Hf₄Te₇S (space group P3m1); rVV10; volume of the unit cell 367.6 Å³; number of formula units Z 1
Cs₃AlF₆ (space group I4/mmm); r²SCAN; volume of the unit cell 401.6 Å³; number of formula units Z 2
MgPd₂Cd₃ (space group P6/mmm); HSE; volume of the unit cell 122.7 Å³; number of formula units Z 1
Sn4P3 (space group R-3m); r2SCAN+rVV10; volume of the unit cell (hexagonal axes, 21 atoms) 481.7 Å³
Ca₂ZnNSb (space group P2₁/m); r²SCAN; volume of the unit cell (10 atoms) 218.1 Å³
CaSc2ZrO6 (space group R-3); BLYP; volume of the unit cell (hexagonal axes) 444.9 Å³; number of formula units Z 3
TiRu2Si (space group Fm-3m); r²SCAN; volume of the unit cell (16 atoms) 211.7 Å³; volume per atom 13.23 Å³
Ce₇Ni₃ (space group P6₃mc); RPBE; volume of the unit cell (20 atoms) 499.6 Å³; volume per atom 24.98 Å³
NaTlS₂ (space group P6̄m2); GGA-PBEsol; volume of the unit cell (4 atoms) 101.2 Å³
TlLi₂CuO₂ (space group I4mm); MACE-MPA-0 (machine-learned potential); volume of the unit cell (Z = 2) 153.7 Å³; volume per atom 12.81 Å³
TeSe (space group Imma); PET-MAD-S 1.6 (machine-learned potential); volume of the unit cell (16 atoms) 441.2 Å³
PtNiSi2 (space group Pmc21); MACE-MPA-0 (machine-learned potential); volume of the unit cell (8 atoms) 109.7 Å³
Y16Hf15ZrO56 (space group R-3m); r²SCAN; volume of the unit cell (hexagonal axes) 3432 Å³; number of atoms in the cell 264; volume per atom 13.00 Å³
K₂CoO₃ (space group Cmcm); HSE; volume of the unit cell 361.2 Å³; number of formula units Z 4
Rb₂VMoF₆ (space group Fm3̄m); GGA-PBE; volume of the unit cell (Z = 4) 631.6 Å³
SrGe₂O₄ (space group P2₁/c); r²SCAN; volume of the unit cell 450.0 Å³; number of atoms in the cell 28
RbAsS2 (space group Cc); DFT-LDA; volume of the unit cell 463.6 Å³; number of atoms in the cell 16; volume per atom 28.98 Å³
LiInS₂ (space group Pna2₁); BLYP; volume of the unit cell 393.1 Å³; number of atoms in the cell 16; volume per atom 24.57 Å³
NbPtSn (space group F4̄3m); r²SCAN; volume of the unit cell (12 atoms) 247.1 Å³
K₃Tl₃CdI₈ (space group R3̄m); r2SCAN+rVV10; volume of the unit cell (hexagonal axes) 1996 Å³; number of atoms in the cell 45; volume per atom 44.36 Å³
V₂O₅ (space group Pnma); GGA-PBEsol; volume of the unit cell 363.0 Å³; number of atoms in the cell 28
Ba3Lu2O6 (space group I4/mmm); r²SCAN; volume of the unit cell (Z = 2) 395.8 Å³
Cd₂SSe (space group P3m1); CHGNet 0.3.0+D3(BJ) (machine-learned potential); volume of the unit cell 215.6 Å³; number of formula units Z 2
monoclinic WP₂; SevenNet-l3i5 (machine-learned potential); volume of the unit cell (Z = 4) 178.1 Å³
LiRu₃S₆ (space group P3̄m1); PBE+D3(BJ); volume of the unit cell 157.8 Å³; number of atoms in the cell 10
Si2CGe (space group P3m1); PET-OMat-S (machine-learned potential); volume of the unit cell (Z = 1) 64.21 Å³
beta-Sn₃N₄; PET-OMAD-S (machine-learned potential); volume of the unit cell 232.3 Å³; number of formula units Z 2
Sc₃Co₂Ga (space group P4/mmm); PET-OMat-S (machine-learned potential); volume of the unit cell 99.32 Å³; number of formula units Z 1
Hf₃Ta₂Se₈Te₂ (space group P3m1); PBE+D3(BJ); volume of the unit cell 354.6 Å³; number of formula units Z 1
ScNbN₂ (space group R3̄m); GGA-PBE; volume of the unit cell (hexagonal axes, 12 atoms) 131.8 Å³
KRuP (space group P4/nmm); r2SCAN+rVV10; volume of the unit cell (6 atoms) 162.5 Å³
SrBi₂TiO₆ (space group P4/mmm); GGA-PBEsol; volume of the unit cell 157.5 Å³; number of formula units Z 1